When CdZnO2 in P4/mmm (+2.4% uniaxial strain along [001]) is calculated with LDA, the near-Fermi-level density of states (DOS, window half-width ≈ 0.2 eV) is 0.085 states/eV per atom.
We ran r²SCAN on PtCo2Pd in P3m1 (on the lattice of FeCo2Pd) and found that its near-Fermi-level density of states (DOS, window half-width ≈ 0.2 eV) is 0.717 states/eV per atom, its ⟨v_F⟩ is 4.337 10⁵ m/s, its spin polarisation near the Fermi level is -57.27 %, its largest local magnetic moment (spin contribution) is 2.038 Bohr magnetons and its m_L (most magnetic element) is 0.090 Bohr magnetons.
When Au4TiSc3 in P4/mmm is calculated with HSE, the near-Fermi-level density of states (DOS, window half-width ≈ 0.2 eV) is 0.493 states/eV per atom, the spin polarisation near the Fermi level is -4.53 % and the largest local magnetic moment (spin contribution) is 1.248 Bohr magnetons.
We ran LDA on Si2C3 in R3m (at 2 GPa) (remark: doubtful: the cell's symmetry or starting geometry may have kept it from a lower structure) and found that its near-Fermi-level density of states (DOS, window half-width ≈ 0.2 eV) is 0.135 states/eV per atom.